Computed values

Q: What does r²SCAN give for an a-Be₀.₆La₀.₄O₁.₀₃N₀.₁₁/GaN stack (remark: a learned potential made the glass)?
A: The insulator density is 4.877 g/cm³ and the insulator's optical permittivity is 3.791.

Task: estimate the r²SCAN shifted to the HSE06 gap + spin-orbit coupling result for NaTlTeCl₆ (space group P3̄1c, No. 163).
Answer: calculated onset above band gap 0.05 eV, onset of direct absorption at 10 per μm 3.26 eV, direct absorption at 589 nm 0.00 per μm and efficiency of an ideal solar cell 0.5 μm thick by direct absorption 8.8 %

Q: What does GGA-PBEsol give for RbPrSe₂ (space group R3̄m, No. 166) (remark: doubtful: the cells may be in different spin or electronic states, so their differences needn't come from the stated change)?
A: The density of states within about 0.2 eV of the Fermi level is 1.821 states/eV per atom.

Q: What does r²SCAN+rVV10 give for the Bi (011̄2)/FeP₂ (010) interface (remark: this method failed a lab check: work of separation)?
A: The work of separation is 0.95 J/m².

Task: estimate the r²SCAN result for NaAgGa₂Te₄ (space group I4̄, No. 82).
Answer: hole mass (harmonic mean over directions) 0.305 m_e and highest zone-centre vibration of the computed cell 205.6 cm⁻¹

Q: What does r²SCAN+rVV10 give for Rb₂PaBr₂Cl₄ (space group I4/mmm, No. 139)?
A: The formation energy is -2.20 eV per atom.

Task: estimate the HSE result for LiUO3 (space group R3c).
Answer: sizes of the largest moments within atomic spheres (U) 0.90 μB

Task: estimate the r²SCAN result for MgSiO₃ (space group P1̄, No. 2).
Answer: bulk modulus 136 GPa
Experimentally, MgSiO3 (perovskite type, Pnma) has a bulk modulus of 260 GPa.

Q: What does GW (G0W0 from r²SCAN) give for Ag3SbS4 (space group Pmn21)?
A: The quasiparticle weight at valence top is 0.73 and the quasiparticle weight at conduction bottom is 0.76.

Task: estimate the r²SCAN+rVV10 result for Tl₂Tm₂PaS₆ (space group C2/m, No. 12).
Answer: mean electron effective mass 1.80 electron masses

Task: estimate the r²SCAN+rVV10 result for KI₄ (space group P1, No. 1).
Answer: plasma frequency 4.38 eV, rms Fermi velocity 14.6 ×10⁵ m/s, resistivity times mean free path 37.5 ×10⁻¹⁶ Ω m², lowest plasma frequency 0.10 eV, highest plasma frequency 6.87 eV and resistivity times mean free path along best axis 15.4 ×10⁻¹⁶ Ω m²

Task: estimate the AFQMC on cohesion (with the RPA's size correction) result for CaBe2N2 (space group I4/mcm).
Answer: cohesive energy by AFQMC 4.97 eV per atom and share of the cohesive energy that comes from correlation 33 %

Task: estimate the HSE result for Pr₂CoCrO₆ (space group R3̄, No. 148) (remark: doubtful).
Answer: calculated band gap 3.04 eV

Q: What does HSE give for CuNiGeS4 (space group Imma)?
A: The calculated gap of one spin is 0.99 eV.

Task: estimate the r²SCAN result for a germanium atom occupying a silicon lattice site adjacent to a magnesium atom occupying a silicon lattice site in beta-Si₃N₄ (remark: Ge_Si–Mg_Si(-4) has rearranged away from the named sites; some electrons of Ge_Si–Mg_Si(-4) may be the host's own; Ge_Si–Mg_Si(-4) may not be converged).
Answer: binding energy (positive if they attract) (Ge_Si(-2) + Mg_Si(-2) → Ge_Si–Mg_Si(-4)) -1.32 eV

Task: estimate the HSE result for TlZnRuCl₆ (space group P312, No. 149).
Answer: calculated least direct gap 1.89 eV